First-principles data

Ta₂Sn (I4/mmm) was studied in PET-OMAD-S (machine-learned potential), where its entropy (298.15 K) equals 113.61 J/(mol K).